Calculated properties

formula & space group & theory & result \\
\hline
Ge₃C & P3m1 & r2SCAN+D3(BJ) & cell volume 136.3 Å³; number of atoms in the cell 8 \\
SrPdCl₆ & R3̄ & DFT (PBEsol) & cell volume (hexagonal axes) 598.1 Å³; number of atoms in the cell 24; volume per atom 24.92 Å³ \\
Si & Pm3̄m & DFT-LDA & conventional cell volume 15.61 Å³; number of atoms in the cell 1 \\
CsAgPbF₆ & P312 & optB88-vdW & unit-cell volume (9 atoms) 205.6 Å³; volume per atom 22.84 Å³ \\
ordered In₀.₇₅Al₀.₁₂₅Ga₀.₁₂₅P & Amm2 & DFT (PBEsol) & unit cell volume 767.4 Å³; number of atoms in the cell 32 \\
HfZrMo2O8 & C222 & DFT (PBEsol) & unit cell volume 321.8 Å³; number of formula units Z 2 \\
Pr₂CuS₄ & I4/mmm & DFT (PBEsol) & conventional cell volume 281.9 Å³; number of atoms in the cell 14; volume per atom 20.14 Å³ \\
K₂AmF₆ & Immm & r2SCAN meta-GGA & unit-cell volume 301.1 Å³; number of formula units Z 2 \\
LaNbB₄ & P6/mmm & r2SCAN meta-GGA & volume of the unit cell 67.24 Å³; number of atoms in the cell 6; volume per atom 11.21 Å³ \\
VIrPt₂ & Cmcm & r2SCAN meta-GGA & cell volume (16 atoms) 229.9 Å³ \\
rutile GeO₂ & P4₂/mnm & MACE-MPA-0 (machine-learned potential) & unit cell volume 58.37 Å³; number of atoms in the cell 6 \\
AlGa₂B₂P₅ & Imm2 & DFT-LDA & volume of the unit cell (Z = 2) 320.5 Å³; volume per atom 16.02 Å³ \\
InGa₃N₄ & Pm & DFT (PBEsol) & cell volume 98.66 Å³; number of formula units Z 1 \\
PbAg₂Se₂ & P3̄m1 & r2SCAN meta-GGA & unit cell volume (5 atoms) 123.2 Å³ \\
ZrNb₂Ti₃Ge₂Si & Amm2 & MACE-MPA-0 (machine-learned potential) & unit-cell volume (18 atoms) 300.4 Å³; volume per atom 16.69 Å³ \\
Cs₃NbSeTe₃ & R3m & r2SCAN meta-GGA & unit-cell volume (hexagonal axes, Z = 3) 1142 Å³; volume per atom 47.60 Å³ \\
BaFeO₂F & C222₁ & DFT (PBE) & conventional cell volume (20 atoms) 336.4 Å³ \\
Y₅Si₂O₁₂ & C2/m & HSEsol & unit cell volume (Z = 2) 449.6 Å³ \\
ordered In₀.₇₅Al₀.₂₅N & Pm & CHGNet 0.3.0 (machine-learned potential) & unit cell volume 116.1 Å³; number of atoms in the cell 8; volume per atom 14.51 Å³ \\
Y₆NiPdAg₄ & C2/m & DFT (PBEsol) & unit cell volume (24 atoms) 524.6 Å³; volume per atom 21.86 Å³ \\
K₃BrCl₂F₆ & C2/m & DFT (PBEsol) & conventional cell volume (24 atoms) 543.3 Å³ \\
Cu₅Al₆ & Immm & r2SCAN+rVV10 & unit cell volume 297.7 Å³; number of formula units Z 2 \\
Sc4SbTe3 & Pmm2 & MACE-MPA-0 (machine-learned potential) & volume of the unit cell 205.7 Å³; number of atoms in the cell 8 \\
CoPt3 & Pm-3m & EAM (force field) & unit cell volume 55.80 Å³; number of formula units Z 1 \\